Computed values

compound & symmetry & case & method & remark & result \\
\hline
ScMgCu$_4$Zn$_2$ & #123 & - & DFT (r2SCAN) & - & mean Bader basin volume V$_{Bader}$ of Sc 10.3 Å^3; mean Bader basin volume V$_{Bader}$ of Mg 5.4 Å^3; mean Bader basin volume V$_{Bader}$ of Cu 16.6 Å^3; mean Bader basin volume V$_{Bader}$ of Zn 15.0 Å^3 \\
CoCu$_2$Al$_4$ & - & thin (100)-oriented layer, ~12 Å thick, indexed on the ordered crystal's axes, outermost Al replaced by Mg & DFT (r2SCAN) & - & density of states within about 0.2 eV of the Fermi energy 0.510 states/eV per atom \\
aragonite calcium carbonate & - & point defect Na$_{Ca}$ & r2SCAN with HSE06 band edges & further charges may be stable & (0/−1) acceptor level above the valence band 1.54 eV; (0/−1) acceptor level below the conduction band 4.67 eV \\
B32 lithium aluminide & - & - & DFT (r2SCAN) & - & ε$_2$ at 0.5 eV excluding the intraband (Drude) term 7.7; ε$_2$ at 0.75 eV excluding the intraband (Drude) term 2.8; ε$_2$ at 1 eV excluding the intraband (Drude) term 5.0; ε$_2$ at 1.25 eV excluding the intraband (Drude) term 7.5; ε$_2$ at 1.5 eV excluding the intraband (Drude) term 35; ε$_2$ at 2 eV excluding the intraband (Drude) term 45 \\
Pt$_3$S$_2$Se$_4$ & #156 & - & hybrid DFT (HSE06) & - & calculated E$_g$ 0.35 eV \\
Cs2PbMgTe4 & Fddd, no. 70 & (001) face & r2SCAN+rVV10 & - & E$_{surf}$ 0.12 J/m² \\
Cs2PdSb2 & C2/c & Ag substituting for Pd, 1 in 6 & r2SCAN+D3(BJ)-ATM & - & ΔE$_{sub}$ 1.02 eV \\
Ca$_3$Ag$_5$Ga$_6$ & #71 & - & DFT (r2SCAN) & - & unscreened Drude ħω_p 4.42 eV; minimum Drude plasma frequency over polarization directions 3.36 eV; ħω of the lowest plasmon 11.89 eV; LSPR quality factor −ε′/ε″ (λ = 633 nm) 0.68; percentage of solar radiation absorbed by an opaque slab 30 %; visible light transmittance of a 10 nm film 24 % \\
BaSr$_2$IrO$_6$ & #14 & - & DFT (r2SCAN) & - & effective mass of holes at 16° to the ab-plane normal 8.1 m_0; hole effective mass along [010] 9.2 m_0; effective hole mass along a direction 16° from the a axis 16 m_0 \\
Ca$_4$CdAg$_3$ & #229 & - & DFT (LDA) & doubtful: it includes the strain energy of another functional's geometry & E$_f$ -0.30 eV/atom \\
Cd5Se3Te2 & Imm2 & -1.6% biaxial strain in the (010) plane & PET-OMAD-S+D3(BJ) (machine-learned potential) & without LO-TO splitting & top zone-centre optical mode 204 1/cm \\
Ba$_4$TiIr$_3$O$_{12}$ & #166 & - & DFT (r2SCAN) & - & atomic volume 13.6 Å³ per atom \\
Hf3CoGa3Ge2 & P-62m & - & DFT (r2SCAN) & - & magnetization M 0.16 μB per atom \\
Rb2AuSbS4 & Pbcm & - & r2SCAN+rVV10 shifted to the HSE06 gap & - & refractive index n along [100] at λ = 589 nm 2.14; refractive index along the b axis at 589 nm 2.34; refractive index at 589 nm for light polarized along c 2.37 \\
Pd(100) [Fm$\bar{3}$m] on ThOS(001) [P4/nmm] & - & - & r2SCAN+rVV10 & this method failed a lab check: work of separation & interface separation energy 2.28 J/m² \\
Cs2K2IrO6 & C2/m & - & DFT (r2SCAN) & - & E_above_hull 82 meV/atom; cohesive energy (E$_{coh}$) 3.69 eV/atom; mass per unit volume 4.67 g/cm^3; formation energy per atom including spin-orbit coupling -1.226 eV/atom \\